We ran DFT (r2SCAN) on Pt2Te [P63/mmc] and found that its cell parameter a is 3.918 Å, its lattice constant c is 8.829 Å, its ρ is 14.65 g/cc and its mean nearest-neighbor separation is 2.693 Å.
We ran HSE06 with spin–orbit coupling on electrons in K4ZnAs2 [R-3m] and found that its (PF/τ)_max (300 K) is 2.1 ×10¹⁰ W/(m K² s), its (PF/τ)_max (600 K) is 5.7 ×10¹⁰ W/(m K² s) and its (PF/τ)_max (900 K) is 10 ×10¹⁰ W/(m K² s).
We ran r2SCAN+rVV10 and r2SCAN on SrCaMgAs2 [Cmc21] and found that its effective LO phonon energy ħω_LO is 26 meV.
We ran DFT (r2SCAN) on La6Zn2N [P21/c] and found that its ρ is 6.11 g/cc.
We ran r2SCAN+U on CaBi2MnO6 [R3] and found that its in-plane (ab) electron effective mass is 1.2 mₑ and its electron effective mass along the c axis is 1.5 mₑ.
When Na2CoCl2F2 [C2/m] is calculated with r2SCAN+U, the calculated electronic band gap is 3.60 eV.
We ran r2SCAN+rVV10 on IrO2 (110)/δ-NbN (100) and found that its work of separation per unit area is 3.65 J/m^2, its minimum distance across the interface d_min is 1.94 Å and its ΔΦ (film relative to the substrate) is 2.79 eV.
We ran DFT (r2SCAN) on Y5Rh2Sn [I4/mcm] and found that its magnetic moment is 0.00 μ_B/atom.
When Ba2Pd6GaAl [R-3m] is calculated with DFT (r2SCAN), the (ρλ)_max (worst transport axis) is 883 ×10⁻¹⁶ Ω m².
When Ca2Ni4Sn3Ge [P-4m2] is calculated with DFT (r2SCAN), the ρ is 6.55 g/cc.
We ran DFT (r2SCAN) on beta-NaFeO2-type ZnGeN2 and found that its mean linear thermal expansivity at 100 K is 1.4 ppm/°C, its mean linear thermal expansivity at 200 K is 3.4 ppm/°C, its mean linear thermal expansivity at 300 K is 4.8 ppm/°C, its mean linear thermal expansivity at 400 K is 5.6 ppm/°C, its mean linear thermal expansivity at 500 K is 6.1 ppm/°C and its mean linear thermal expansivity at 700 K is 6.6 ppm/°C.
We ran DFT (r2SCAN) on Cu2ZnO4 [R3m] and found that its Cu–O nearest-neighbor distance is 1.91 Å and its Zn–O nearest-neighbor distance is 1.93 Å.
When Ba2CuWO6 [I4/mmm] is calculated with DFT (r2SCAN), the Cu NQCC (absolute value) is 85.3 MHz, the highest Cu NQR frequency is 42.7 MHz, the principal component of the electric field gradient at the tungsten site is -16.7 ×10²¹ V/m² and the EFG asymmetry (W) is 0.02.
When KCaGeCl5 [C2/c] is calculated with r2SCAN+rVV10, the calculated electronic band gap is 3.99 eV.
We ran DFT (r2SCAN) on LaMnO3 [P4/mbm] and found that its magnetic moment is 0.80 μ_B/atom.
We ran PET-OMat-S (machine-learned potential) on NbRhCu2Ni2 [Imm2] (remark: without LO-TO splitting) and found that its highest-frequency Γ mode without LO–TO splitting is 401 cm⁻¹.
When BaNbO2(AsO4) [P21/c] is calculated with DFT (r2SCAN), the calculated electronic band gap is 4.14 eV.
We ran r2SCAN+U on La3MgTi4O12 [P1] and found that its principal component of the electric field gradient at the magnesium site is -2.01 ×10²¹ V/m², its EFG asymmetry (Mg) is 0.11, its Mg NQCC (absolute value) is 9.67 MHz and its highest Mg NQR frequency is 2.89 MHz.
We ran r2SCAN+rVV10 on NbMn2(103) surface [I4/mmm] and found that its surface energy is 2.22 J/m^2.
When Sc5Ni2Bi [I4/mcm] is calculated with DFT (r2SCAN) (remark: the magnetic order is undecided), the maximum local magnetic moment is 0.18 μ_B, the net magnetization is 0.08 T, the magnitude of the spin polarization at the Fermi level is 27 % and the energy gain of the FM state over the most stable alternative spin configuration is 0.0 meV per magnetic atom.
We ran DFT (r2SCAN) on Na3BS3 [C2/c] and found that its formation energy per atom is -1.14 eV/atom.
We ran DFT (r2SCAN) on RbSr3Cu11FeO16(20-3) surface [Cm] (remark: may be polar) and found that its surface energy is 0.68 J/m^2.
We ran hybrid DFT (HSE06) on F-43m AlAs(110) on Fd-3m Si(110), fit 3 (remark: this method missed its lab check) and found that its valence-band offset (film minus the substrate) is -0.48 eV and its conduction-band offset (film minus the substrate) is 0.37 eV.
We ran hybrid DFT (HSE06) on MnNi2Cu(100) surface [I4/mmm] (7.2 Å thick layer) and found that its WF is 4.19 eV.
We ran r2SCAN with HSE06 band edges on a substitutional fluorine impurity at the oxygen site (F_O) in Zn4B6O13 [I-43m] (24g site at (0.14, 0.14, 0.42)) and found that its number of singly occupied orbitals in the +1 charge state is 0.00, its number of singly occupied orbitals in the 0 charge state is 1 and its number of singly occupied orbitals in the -1 charge state is 0.00.
When ScPd2Sn(10-10) surface [P63/mmc] (3.9 Å thick layer) is calculated with hybrid DFT (HSE06), the calculated electronic band gap is 0.00 eV. In the lab, bulk ScPd2Sn (BiF3 type, Fm-3m) shows a band gap of 0 eV (a metal, no gap).
When LaMoB4 [Pbam] is calculated with hybrid DFT (HSE06), the calculated electronic band gap is 0.47 eV.
We ran r2SCAN+rVV10 on Sb2S3 (101)/LiF (100) and found that its work of separation per unit area is 0.17 J/m^2, its minimum distance across the interface d_min is 2.71 Å and its interfacial dipole energy is 0.29 eV.
When CuInSeS [Cc] is calculated with DFT (r2SCAN), the mh at 12° to [001] is 0.55 mₑ, the m*h,b is 1.1 mₑ and the mh* (12° from a*) is 1.5 mₑ.
When Ag2Cr2O7 [C2/m] is calculated with r2SCAN shifted to the HSE06 gap, the RI at 589 nm (along a) is 2.84, the refractive index along the b axis at 589 nm is 3.78 and the RI (λ = 589 nm, ⊥ ab plane) is 3.85.
We ran r2SCAN+rVV10 on RbTmO2 (10-14)/CaMoO4 (112) and found that its work of separation per unit area is 0.89 J/m^2, its minimum distance across the interface d_min is 2.32 Å and its interfacial dipole energy is -2.51 eV.
We ran r2SCAN+rVV10 on electron self-trapping in GaSe2 [P1] (remark: no self-trapped carrier was found) and found that its polaron stabilization energy is 0.00 eV.